Calculated properties

formula  symmetry  theory  remark  mixing energy relative to CaAlTaO5 and CaGaTaO5 in the C2/c structure [meV/atom]
monoclinic Ta2GaAlCa2O10  C2  DFT-PBEsol  doubtful: the cell and its end members may not have kept one structure  0.438